Formula & Symmetry & Case & Theory & Remark & Result \\
\hline
Ba$_2$VO$_4$ & No. 139 & (100) surface plane, Ba$_2$VO$_4$-terminated, with Ba$_2$VO$_4$ beneath & r²SCAN+U & - & outward relaxation of surface Ba atoms relative to the slab center -0.17 angstrom; outward relaxation of surface O atoms relative to the slab center -0.14 angstrom; outward relaxation of surface V atoms relative to the slab center -0.24 angstrom \\
NbIr$_2$Co & No. 123 & - & r2SCAN & - & heat of formation -0.47 eV/atom \\
PrFe$_2$Ge$_2$ & No. 139 & - & r2SCAN & - & unscreened Drude ħω_p 3.88 eV; lowest bare plasma energy over all polarisations 3.69 eV; position of the lowest plasmon resonance 15.75 eV; solar absorptivity of the opaque material 48 %; fraction of daylight transmitted by a 10-nm-thick film 32 %; spectral width of the hyperbolic regime 0.00 eV \\
Ti$_3$TaN & No. 221 & - & r2SCAN & - & Bader volume averaged over Ti sites 11.2 Å³; Bader volume averaged over Ta sites 27.4 Å³; Bader volume averaged over N sites 11.2 Å³ \\
ScPuSe$_2$ & No. 166 & - & r2SCAN & - & optical absorption per unit volume of a small spherical particle in water between 400 and 700 nm 34 μm²/μm³; optical absorption per unit volume of a small spherical particle in water between 700 and 1350 nm 7.6 μm²/μm³ \\
AgSn2InTe4 & Imma & Imma order with 62% unlike pairs & PBEsol & - & V/N 28.5 Å^3/atom \\
Ta$_2$AgPdAl$_2$ & No. 12 & - & EAM (force field) & doubtful: it relaxed to a cell whose proportions differ from the given one's by over 8%; without LO-TO splitting & ω$_{max}$(Γ) 424 1/cm \\
Hf2ZnN & P63/mmc & at 6 GPa & PBEsol & - & frequency of the lowest Γ-point optical mode (negative values denote imaginary frequencies) 50.41 1/cm \\
Hf$_3$Ru$_4$Ge & No. 47 & - & r2SCAN & - & heat of formation -0.73 eV/atom \\
HfTaCo$_2$Ir$_2$Zn$_2$ & No. 115 & - & r2SCAN & - & PDOS(E$_F$) of hafnium 5d orbitals per eV per atom of Hf 0.33; PDOS(E$_F$) of tantalum 5d orbitals per eV per atom of Ta 0.34; PDOS(E$_F$) of cobalt 3d orbitals per eV per atom of Co 0.25; PDOS(E$_F$) of iridium 5d orbitals per eV per atom of Ir 0.21; PDOS(E$_F$) of zinc 3d orbitals per eV per atom of Zn 0.009 \\
BaGdO$_3$ & No. 74 & - & r2SCAN & - & PDOS(E$_F$) of barium 5d orbitals per eV per atom of Ba 0.011; PDOS(E$_F$) of gadolinium 5d orbitals per eV per atom of Gd 0.039; PDOS(E$_F$) of gadolinium 4f orbitals per eV per atom of Gd 0.17; PDOS(E$_F$) of oxygen 2p orbitals per eV per atom of O 0.38 \\
Ag$_3$Rh$_3$Ni$_6$Al$_4$ & No. 8 & - & HSE06 & - & N(E) within ~0.4 eV of E$_F$ 0.466 states/eV per atom \\
Y2NiSn3 & Cm & - & r2SCAN & - & average net Bader charge per Y atom 1.54 e; average net Bader charge per Ni atom -0.78 e; average net Bader charge per Sn atom -0.77 e \\
CsK$_2$Sc(PO$_4$)$_2$ & No. 164 & - & DD-RSH-CAM & - & computed band gap energy E$_g$ from DD-RSH-CAM 8.98 eV \\
Y$_2$S$_3$ & No. 62 & - & r²SCAN+SOC & The undoped crystal's own electrons and holes change the coefficient by 10 μV/K or more up to 10¹⁸ per cm³ at 900 K, and the second set's often at heavier doping and lower temperature too. Those values hang on the gap, and on giving electrons and holes the same relaxation time. r2SCAN usually makes a gap too narrow. HSE06 gives these bands a gap of 1.44 eV & intrinsic conductivity normalised by the relaxation time τ at 600 K 0.00027 ×10¹⁸ per Ω m s; intrinsic conductivity normalised by the relaxation time τ at 900 K 0.012 ×10¹⁸ per Ω m s \\
Ti$_2$Co$_3$Sn$_2$ & No. 160 & - & r2SCAN & - & shear modulus μ 73 GPa; Young's modulus 188 GPa \\
Ba6Pt2Cu & C2/m & - & r²SCAN+rVV10 & - & average net Bader charge per Ba atom 0.83 e; average net Bader charge per Pt atom -1.80 e; average net Bader charge per Cu atom -1.35 e \\
Ag$_2$InGeS$_4$ & No. 82 & - & r2SCAN & - & plasma frequency ω$_p$ 1.85 eV; Fermi velocity v$_F$ (rms) 2.77 ×10⁵ m/s; ρ·λ 40.5 ×10⁻¹⁶ Ω m²; smallest intraband plasma frequency 1.43 eV; ħω_p (max) 2.03 eV; ρ$_{0λ}$ along the best axis 33.0 ×10⁻¹⁶ Ω m² \\
MgCdTeSe & Cc & at 300 K & r²SCAN+rVV10 & - & 100 × F$_{cubic}$/F$_{harmonic}$ at classical thermal displacements 24; 4ph percentage of the scattering rate of heat-carrying modes 18; wave-like tunneling share of κ$_L$ in percent 2 \\
BiSb$_3$S$_2$Se$_2$Te$_2$ & No. 6 & uniaxially strained by -2.4% along [100] & HSE06+D3 & - & longest Se bond length in the first coordination shell 3.048 angstrom; average lateral strain 0.753 % \\
a-Si$_2$N$_2$O & - & Te substitutional on Si & HSE06 & this method failed its lab check in oxides; a learned potential made the glass; often metastable & standard deviation of the thermodynamic transition level ε(+2/+1) with respect to the VBM, over sites 0.75 eV; standard deviation of the thermodynamic transition level ε(+2/0) with respect to the VBM, over sites 0.42 eV \\
La$_3$SiN & No. 62 & - & r²SCAN+rVV10 & - & optical absorption per unit volume of a small spherical particle in water between 400 and 700 nm 18 μm²/μm³; optical absorption per unit volume of a small spherical particle in water between 700 and 1350 nm 7.2 μm²/μm³ \\
CaThBr$_6$ & No. 51 & holes in the valence band & HSE06+SOC & - & thermopower at room temperature for a doping level of 1e+18 cm⁻³ 521 μV/K; thermopower at room temperature for a doping level of 1e+19 cm⁻³ 325 μV/K; thermopower at room temperature for a doping level of 1e+20 cm⁻³ 146 μV/K; thermopower at room temperature for a doping level of 1e+21 cm⁻³ 33 μV/K \\
La$_8$RuRh$_5$ & No. 82 & - & r2SCAN & - & plasma frequency ω$_p$ 1.96 eV; Fermi velocity v$_F$ (rms) 2.87 ×10⁵ m/s; ρ·λ 41.0 ×10⁻¹⁶ Ω m²; smallest intraband plasma frequency 1.95 eV; ħω_p (max) 1.97 eV; ρ$_{0λ}$ along the best axis 40.3 ×10⁻¹⁶ Ω m² \\